Computed values

Task: estimate the DFT-r2SCAN result for Sc7In in Fm-3m, cubic.
Answer: Sc 3d partial density of states at the Fermi level per eV per Sc atom 0.83, In 5s partial density of states at the Fermi level per eV per In atom 0.001 and In 5p partial density of states at the Fermi level per eV per In atom 0.12

Q: What does r²SCAN+rVV10 give for Sr3YTe4 in Cmmm, orthorhombic?
A: The Sr 4d partial density of states at the Fermi level per eV per Sr atom is 0.30, the Y 4d partial density of states at the Fermi level per eV per Y atom is 1.18, the Te 5s partial density of states at the Fermi level per eV per Te atom is 0.003 and the Te 5p partial density of states at the Fermi level per eV per Te atom is 0.041.

Q: What does DFT-r2SCAN give for Zr2As3Se in P4mm, tetragonal?
A: The Zr 4d partial density of states at the Fermi level per eV per Zr atom is 0.31, the As 4s partial density of states at the Fermi level per eV per As atom is 0.027, the As 4p partial density of states at the Fermi level per eV per As atom is 0.13 and the Se 4p partial density of states at the Fermi level per eV per Se atom is 0.061.

Task: estimate the DFT-r2SCAN result for SrNiIrCu in R3m, rhombohedral.
Answer: Sr 4d partial density of states at the Fermi level per eV per Sr atom 0.081, Ni 3d partial density of states at the Fermi level per eV per Ni atom 0.52, Ir 5d partial density of states at the Fermi level per eV per Ir atom 0.70 and Cu 3d partial density of states at the Fermi level per eV per Cu atom 0.20

Q: What does r²SCAN+rVV10 give for Rb3PbPu3S8 in R-3m, rhombohedral?
A: The Pb 6s partial density of states at the Fermi level per eV per Pb atom is 0.004, the Pb 6p partial density of states at the Fermi level per eV per Pb atom is 0.015, the Pu 6d partial density of states at the Fermi level per eV per Pu atom is 0.063, the Pu 5f partial density of states at the Fermi level per eV per Pu atom is 2.64 and the S 3p partial density of states at the Fermi level per eV per S atom is 0.030.

Task: estimate the DFT-r2SCAN result for Ti2Rh5Ga in Pbam, orthorhombic.
Answer: Ti 3d partial density of states at the Fermi level per eV per Ti atom 0.26, Rh 4d partial density of states at the Fermi level per eV per Rh atom 0.68, Ga 4s partial density of states at the Fermi level per eV per Ga atom 0.016 and Ga 4p partial density of states at the Fermi level per eV per Ga atom 0.18

Task: estimate the r²SCAN+rVV10 result for La2NiBi4 in P-4m2, tetragonal.
Answer: La 5d partial density of states at the Fermi level per eV per La atom 0.43, La 4f partial density of states at the Fermi level per eV per La atom 0.094, Ni 3d partial density of states at the Fermi level per eV per Ni atom 0.73, Bi 6s partial density of states at the Fermi level per eV per Bi atom 0.018 and Bi 6p partial density of states at the Fermi level per eV per Bi atom 0.40

Task: estimate the r²SCAN+rVV10 result for Y3Te2S in C2/m, monoclinic.
Answer: Y 4d partial density of states at the Fermi level per eV per Y atom 0.61, Te 5s partial density of states at the Fermi level per eV per Te atom 0.007, Te 5p partial density of states at the Fermi level per eV per Te atom 0.057 and S 3p partial density of states at the Fermi level per eV per S atom 0.026

Q: What does DFT-r2SCAN give for La2ZnN2 in I4/mmm?
A: The La 5d partial density of states at the Fermi level per eV per La atom is 0.45, the La 4f partial density of states at the Fermi level per eV per La atom is 0.078, the Zn 3d partial density of states at the Fermi level per eV per Zn atom is 0.019 and the N 2p partial density of states at the Fermi level per eV per N atom is 0.11.

Task: estimate the DFT-r2SCAN result for ScIr3B in Pm-3m, cubic.
Answer: Sc 3d partial density of states at the Fermi level per eV per Sc atom 0.029, Ir 5d partial density of states at the Fermi level per eV per Ir atom 0.67 and B 2p partial density of states at the Fermi level per eV per B atom 0.013

Task: estimate the DFT-r2SCAN result for Mg4Rh2SnGe in P-6m2.
Answer: Rh 4d partial density of states at the Fermi level per eV per Rh atom 0.34, Sn 5s partial density of states at the Fermi level per eV per Sn atom 0.036, Sn 5p partial density of states at the Fermi level per eV per Sn atom 0.44, Ge 4s partial density of states at the Fermi level per eV per Ge atom 0.037 and Ge 4p partial density of states at the Fermi level per eV per Ge atom 0.44

Q: What does DFT-r2SCAN give for Mn2RhN in R3m, rhombohedral?
A: The Mn 3d partial density of states at the Fermi level per eV per Mn atom is 0.37, the Rh 4d partial density of states at the Fermi level per eV per Rh atom is 0.73 and the N 2p partial density of states at the Fermi level per eV per N atom is 0.20.